Simulation summary

Compound, Symmetry, System, Functional, Remark, Surface energy σ [J/m^2]
RuNiSi2, P21, "(100) surface, 9.1 Å film", DFT-r2SCAN, -, 2.61
HfAu2Zn, Fm-3m, (211) surface, r2SCAN+rVV10, -, 1.79
MoRuN₂(112̄0) surface, "P6₃/mmc, no. 194", film 4.3 angstroms in thickness, PW91, doubtful: it includes the strain energy of another functional's geometry, 1.97
BaLaIr₄Sn₄(001) surface, "P4mm, no. 99", -, DFT-PBE, -, 0.84
ordered Ga₀.₅Al₀.₅N(110) surface, "P4/mmm, no. 123", film 4.1 angstroms in thickness, PBE+D3(BJ), doubtful: it includes the strain energy of another functional's geometry, 1.65
Fe₄Ni(010) surface, "Fmmm, no. 69", film 8.0 angstroms in thickness, DFT-PBEsol, doubtful: it includes the strain energy of another functional's geometry, 2.93
W₇Tc₈(110) surface, "Fm3̄m, no. 225", alternative slab cut, r2SCAN+rVV10, perhaps lowered by a distortion, 2.54
CrB-type nickel monoboride(010) surface, -, spin polarisation off, DFT-r2SCAN, -, 1.96
Ba₂MgB₆O₁₂(0001) surface, "R3̄, no. 148", -, r2SCAN+rVV10, -, 0.70
1T-ZrTe2, P-3m1, (0001) surface, DFT-PBE, -, 0.02
TiAu₃(100) surface, "I4/mmm, no. 139", film 8.5 angstroms in thickness, DFT-PBE, -, 1.15
FeCoNi(010) surface, "Imm2, no. 44", film 5.3 angstroms in thickness, MACE-MPA-0 (machine-learned potential), -, 2.40
wurtzite AlP, P63mc, "(10-10) surface, 10.1 Å film", PET-MAD-S 1.6 (machine-learned potential), -, 0.89
PdAg₁₀Sb(001) surface, "C2/m, no. 12", -, DFT-PBEsol, -, 0.46
iridium disulfide(001) surface, "Pa3̄, no. 205", film 11.3 angstroms in thickness, PET-MAD-S 1.6 (machine-learned potential), -, 0.74
protactinium monocarbide(010) surface, "Pmmm, no. 47", -, r2SCAN+rVV10, -, 1.27
Hf₂VRh(110) surface, "P4/mmm, no. 123", film 9.1 angstroms in thickness, DFT-PBEsol, -, 2.11
ZrWTe₈(110) surface, "P422, no. 89", film 18.3 angstroms in thickness, MACE-MPA-0 (machine-learned potential), -, 0.13
YRh₃B₂(101̄0) surface, "P6/mmm, no. 191", -, DFT-r2SCAN, -, 2.14
NaAlGe, P4/nmm, "(100) surface, 4.2 Å film", PET-MAD-S 1.6 (machine-learned potential), -, 0.63
B2 YIn(100) surface, -, -, DFT-PBE, -, 1.11
BaLaSnS(010) surface, "Cmcm, no. 63", -, DFT-r2SCAN, -, 0.39
Zr₃Tl(100) surface, "Pm3̄n, no. 223", -, DFT-r2SCAN, -, 1.66
YAc3, Pm-3m, (110) surface, DFT-PBE, -, 0.75